DFT results

Formula & Symmetry & Method & Result \\
\hline
Ta$_{11}$Cr & Cmmm, orthorhombic & MACE-MPA-0 (machine-learned potential) & volume of the conventional unit cell (Z = 2) 423.2 Å³ \\
CaMn$_2$O$_8$ & P-3m1, trigonal & LDA+U & volume of the unit cell (11 atoms) 142.9 Å³ \\
Cu$_4$HfTe$_4$ & P-43m, cubic & r2SCAN+rVV10 & unit cell volume (Z = 1) 219.2 Å³ \\
YPtGa & P-62m, hexagonal & WC & unit cell volume 173.2 Å³; number of atoms in the cell 9 \\